DFT results

With HSE06 + spin-orbit coupling, we obtain for electron transport in NbCu2NaS4 (Ama2) a highest power factor over relaxation time (300 K) of 9.2 ×10¹⁰ W/(m K² s), a highest power factor over relaxation time (600 K) of 19 ×10¹⁰ W/(m K² s) and a highest power factor over relaxation time (900 K) of 22 ×10¹⁰ W/(m K² s).
Calculations on electron transport in C4H18Cl6Hg3N2O2S2 (P-1) with r2SCAN + spin-orbit coupling yield a highest power factor over relaxation time (300 K) of 4.8 ×10¹⁰ W/(m K² s), a highest power factor over relaxation time (600 K) of 9.7 ×10¹⁰ W/(m K² s) and a highest power factor over relaxation time (900 K) of 11 ×10¹⁰ W/(m K² s).
Calculations on electrons in KAlH4P4O14 (P-1) with r2SCAN + spin-orbit coupling yield a highest power factor over relaxation time (300 K) of 3.0 ×10¹⁰ W/(m K² s), a highest power factor over relaxation time (600 K) of 8.4 ×10¹⁰ W/(m K² s) and a highest power factor over relaxation time (900 K) of 15 ×10¹⁰ W/(m K² s).
Calculations on electron transport in CdLi2SiO4 (Pmn21) with r2SCAN + spin-orbit coupling yield a highest power factor over relaxation time (300 K) of 2.7 ×10¹⁰ W/(m K² s), a highest power factor over relaxation time (600 K) of 7.6 ×10¹⁰ W/(m K² s) and a highest power factor over relaxation time (900 K) of 14 ×10¹⁰ W/(m K² s).
Calculations on valence-band holes in ScAuCaSe3 (P21/m) with r2SCAN + spin-orbit coupling (remark: The undoped crystal's own electrons and holes change the coefficient by 10 μV/K or more up to 10¹⁹ per cm³ at 300 K, up to 10²⁰ at 600 K and up to 10²⁰ at 900 K, and the second set's often at heavier doping and lower temperature too. Those values hang on the gap, and on giving electrons and holes the same relaxation time. r2SCAN usually makes a gap too narrow. HSE06 gives these bands a gap of 0.18 eV) yield a highest power factor over relaxation time (300 K) of 5.7 ×10¹⁰ W/(m K² s), a highest power factor over relaxation time (600 K) of 7.9 ×10¹⁰ W/(m K² s) and a highest power factor over relaxation time (900 K) of 7.7 ×10¹⁰ W/(m K² s).
With HSE06 + spin-orbit coupling, we obtain for electron transport in MgSiAsP (I212121) a highest power factor over relaxation time (with a coefficient of at least 100 microvolt per K, 300 K) of 2.4 ×10¹⁰ W/(m K² s), a highest power factor over relaxation time (with a coefficient of at least 100 microvolt per K, 600 K) of 15 ×10¹⁰ W/(m K² s) and a highest power factor over relaxation time (with a coefficient of at least 100 microvolt per K, 900 K) of 33 ×10¹⁰ W/(m K² s).
Calculations on valence-band holes in K2YF5 (potassium yttrium pentafluoride) (Pnma) with r2SCAN + spin-orbit coupling (remark: The holes are so heavy that they may hop rather than move in bands, which the calculation assumes) yield a highest power factor over relaxation time (300 K) of 4.6 ×10¹⁰ W/(m K² s), a highest power factor over relaxation time (600 K) of 4.2 ×10¹⁰ W/(m K² s) and a highest power factor over relaxation time (900 K) of 3.8 ×10¹⁰ W/(m K² s).
With HSE06 + spin-orbit coupling, we obtain for valence-band holes in La2Si3O9 (P63/m) a highest power factor over relaxation time (300 K) of 11 ×10¹⁰ W/(m K² s), a highest power factor over relaxation time (600 K) of 17 ×10¹⁰ W/(m K² s) and a highest power factor over relaxation time (900 K) of 18 ×10¹⁰ W/(m K² s).
With DFT-HSE06, we obtain for electron transport in PrTeCl (P4/nmm) a highest power factor over relaxation time (300 K) of 2.9 ×10¹⁰ W/(m K² s), a highest power factor over relaxation time (600 K) of 8.0 ×10¹⁰ W/(m K² s) and a highest power factor over relaxation time (900 K) of 14 ×10¹⁰ W/(m K² s).
With HSE06 + spin-orbit coupling, we obtain for electrons in HgCd3S4 (P-43m) a highest power factor over relaxation time (300 K) of 1.5 ×10¹⁰ W/(m K² s), a highest power factor over relaxation time (600 K) of 4.2 ×10¹⁰ W/(m K² s) and a highest power factor over relaxation time (900 K) of 7.5 ×10¹⁰ W/(m K² s).
Calculations on valence-band holes in Al2SiTe (I-42d) with r2SCAN + spin-orbit coupling (remark: The undoped crystal's own electrons and holes change the coefficient by 10 μV/K or more up to 10¹⁸ per cm³ at 900 K, and the second set's often at heavier doping and lower temperature too. Those values hang on the gap, and on giving electrons and holes the same relaxation time. r2SCAN usually makes a gap too narrow. HSE06 gives these bands a gap of 1.45 eV) yield a highest power factor over relaxation time (with a coefficient of at least 100 microvolt per K, 300 K) of 11 ×10¹⁰ W/(m K² s).
Calculations on valence-band holes in Sn3F8 (tritin octafluoride) (P21/c) with HSE06 + spin-orbit coupling yield a highest power factor over relaxation time (300 K) of 10 ×10¹⁰ W/(m K² s), a highest power factor over relaxation time (600 K) of 17 ×10¹⁰ W/(m K² s) and a highest power factor over relaxation time (900 K) of 20 ×10¹⁰ W/(m K² s).
With HSE06 + spin-orbit coupling, we obtain for holes in Sr3CaSe4 (Cmmm) a highest power factor over relaxation time (300 K) of 6.1 ×10¹⁰ W/(m K² s), a highest power factor over relaxation time (600 K) of 16 ×10¹⁰ W/(m K² s) and a highest power factor over relaxation time (900 K) of 30 ×10¹⁰ W/(m K² s).
Calculations on valence-band holes in ZnCuYAs2 (P3m1) with HSE06 + spin-orbit coupling yield a highest power factor over relaxation time (300 K) of 5.1 ×10¹⁰ W/(m K² s), a highest power factor over relaxation time (600 K) of 18 ×10¹⁰ W/(m K² s) and a highest power factor over relaxation time (900 K) of 37 ×10¹⁰ W/(m K² s).
With r2SCAN + spin-orbit coupling, we obtain for electrons in PtS2 (R-3m) a highest power factor over relaxation time (with a coefficient of at least 100 microvolt per K, 300 K) of 23 ×10¹⁰ W/(m K² s).
With r2SCAN + spin-orbit coupling, we obtain for valence-band holes in CdHgTeS (R3m) (remark: The undoped crystal's own electrons and holes change the coefficient by 10 μV/K or more up to 10¹⁹ per cm³ at 300 K, up to 10¹⁹ at 600 K and up to 10²⁰ at 900 K, and the second set's often at heavier doping and lower temperature too. Those values, of which some even have their sign reversed, hang on the gap, and on giving electrons and holes the same relaxation time. r2SCAN can close a real gap. HSE06 gives these bands a gap of 0.04 eV) a highest power factor over relaxation time (300 K) of 4.2 ×10¹⁰ W/(m K² s), a highest power factor over relaxation time (600 K) of 8.6 ×10¹⁰ W/(m K² s) and a highest power factor over relaxation time (900 K) of 15 ×10¹⁰ W/(m K² s).
With HSE06 + spin-orbit coupling, we obtain for valence-band holes in ZnB4O7 (zinc tetraborate) (Cmcm) a highest power factor over relaxation time (300 K) of 9.6 ×10¹⁰ W/(m K² s), a highest power factor over relaxation time (600 K) of 22 ×10¹⁰ W/(m K² s) and a highest power factor over relaxation time (900 K) of 32 ×10¹⁰ W/(m K² s).
With r2SCAN + spin-orbit coupling, we obtain for electrons in Sc2S3 (C2/c) a highest power factor over relaxation time (with a coefficient of at least 100 microvolt per K, 300 K) of 13 ×10¹⁰ W/(m K² s).
With HSE06 + spin-orbit coupling, we obtain for valence-band holes in InSiTe3 (C2/m) a highest power factor over relaxation time (300 K) of 9.3 ×10¹⁰ W/(m K² s), a highest power factor over relaxation time (600 K) of 22 ×10¹⁰ W/(m K² s) and a highest power factor over relaxation time (900 K) of 30 ×10¹⁰ W/(m K² s).
Calculations on valence-band holes in BiSrO3 (C2/m) with r2SCAN + spin-orbit coupling (remark: The undoped crystal's own electrons and holes change the coefficient by 10 μV/K or more up to 10¹⁸ per cm³ at 600 K and up to 10¹⁹ at 900 K, and the second set's often at heavier doping and lower temperature too. Those values, of which some even have their sign reversed, hang on the gap, and on giving electrons and holes the same relaxation time. r2SCAN usually makes a gap too narrow. HSE06 gives these bands a gap of 0.97 eV) yield a highest power factor over relaxation time (300 K) of 22 ×10¹⁰ W/(m K² s), a highest power factor over relaxation time (600 K) of 44 ×10¹⁰ W/(m K² s) and a highest power factor over relaxation time (900 K) of 60 ×10¹⁰ W/(m K² s).
With HSE06 + spin-orbit coupling, we obtain for electron transport in UCdPb2O6 (P21/c) (remark: The electrons are so heavy that they may hop rather than move in bands, which the calculation assumes) a highest power factor over relaxation time (300 K) of 5.4 ×10¹⁰ W/(m K² s), a highest power factor over relaxation time (600 K) of 5.5 ×10¹⁰ W/(m K² s) and a highest power factor over relaxation time (900 K) of 4.6 ×10¹⁰ W/(m K² s).
Calculations on electrons in BaGeSi3O9 (P-6c2) with r2SCAN + spin-orbit coupling yield a highest power factor over relaxation time (with a coefficient of at least 100 microvolt per K, 900 K) of 16 ×10¹⁰ W/(m K² s).
With r2SCAN + spin-orbit coupling, we obtain for electrons in Tl2SnAs2S6 (P-3) a highest power factor over relaxation time (300 K) of 2.7 ×10¹⁰ W/(m K² s), a highest power factor over relaxation time (600 K) of 7.6 ×10¹⁰ W/(m K² s) and a highest power factor over relaxation time (900 K) of 14 ×10¹⁰ W/(m K² s).
Calculations on electron transport in InZn4As3 (R-3m) with HSE06 + spin-orbit coupling yield a highest power factor over relaxation time (300 K) of 1.8 ×10¹⁰ W/(m K² s), a highest power factor over relaxation time (600 K) of 7.0 ×10¹⁰ W/(m K² s) and a highest power factor over relaxation time (900 K) of 15 ×10¹⁰ W/(m K² s).
Calculations on electron transport in B2CS (I-42d) with r2SCAN + spin-orbit coupling yield a highest power factor over relaxation time (300 K) of 8.7 ×10¹⁰ W/(m K² s), a highest power factor over relaxation time (600 K) of 25 ×10¹⁰ W/(m K² s) and a highest power factor over relaxation time (900 K) of 42 ×10¹⁰ W/(m K² s).
Calculations on electron transport in AuSr2As (Fm-3m) with HSE06 + spin-orbit coupling yield a highest power factor over relaxation time (300 K) of 32 ×10¹⁰ W/(m K² s), a highest power factor over relaxation time (600 K) of 93 ×10¹⁰ W/(m K² s) and a highest power factor over relaxation time (900 K) of 150 ×10¹⁰ W/(m K² s).
Calculations on valence-band holes in ordered Mg0.5Hg0.5Se (Pmn21) with r2SCAN + spin-orbit coupling (remark: The undoped crystal's own electrons and holes change the coefficient by 10 μV/K or more up to 10¹⁸ per cm³ at 900 K, and the second set's often at heavier doping and lower temperature too. Those values hang on the gap, and on giving electrons and holes the same relaxation time. r2SCAN usually makes a gap too narrow. HSE06 gives these bands a gap of 1.31 eV) yield a highest power factor over relaxation time (300 K) of 8.5 ×10¹⁰ W/(m K² s), a highest power factor over relaxation time (600 K) of 15 ×10¹⁰ W/(m K² s) and a highest power factor over relaxation time (900 K) of 24 ×10¹⁰ W/(m K² s).
With r2SCAN + spin-orbit coupling, we obtain for valence-band holes in Ba3(BO3)2 (barium orthoborate) (R-3c) (remark: The holes are so heavy that they may hop rather than move in bands, which the calculation assumes) a highest power factor over relaxation time (300 K) of 11 ×10¹⁰ W/(m K² s), a highest power factor over relaxation time (600 K) of 16 ×10¹⁰ W/(m K² s) and a highest power factor over relaxation time (900 K) of 16 ×10¹⁰ W/(m K² s).
Calculations on electron transport in AgBaP (P63/mmc) with r2SCAN + spin-orbit coupling (remark: The undoped crystal's own electrons and holes change the coefficient by 10 μV/K or more up to 10¹⁹ per cm³ at 600 K and up to 10²⁰ at 900 K, and the second set's often at heavier doping and lower temperature too. Those values, of which some even have their sign reversed, hang on the gap, and on giving electrons and holes the same relaxation time. r2SCAN usually makes a gap too narrow. HSE06 gives these bands a gap of 0.74 eV) yield a highest power factor over relaxation time (with a coefficient of at least 100 microvolt per K, 300 K) of 11 ×10¹⁰ W/(m K² s).
Calculations on valence-band holes in Ga2InN3 (Cc) with HSE06 + spin-orbit coupling yield a highest power factor over relaxation time (300 K) of 20 ×10¹⁰ W/(m K² s), a highest power factor over relaxation time (600 K) of 55 ×10¹⁰ W/(m K² s) and a highest power factor over relaxation time (900 K) of 86 ×10¹⁰ W/(m K² s).
With r2SCAN + spin-orbit coupling, we obtain for electron transport in ScMgYS4 (Imma) a highest power factor over relaxation time (300 K) of 7.2 ×10¹⁰ W/(m K² s), a highest power factor over relaxation time (600 K) of 24 ×10¹⁰ W/(m K² s) and a highest power factor over relaxation time (900 K) of 42 ×10¹⁰ W/(m K² s).
With HSE06 + spin-orbit coupling, we obtain for valence-band holes in LaCuOSe (lanthanum copper oxyselenide) (P4/nmm) a highest power factor over relaxation time (300 K) of 6.4 ×10¹⁰ W/(m K² s), a highest power factor over relaxation time (600 K) of 19 ×10¹⁰ W/(m K² s) and a highest power factor over relaxation time (900 K) of 32 ×10¹⁰ W/(m K² s).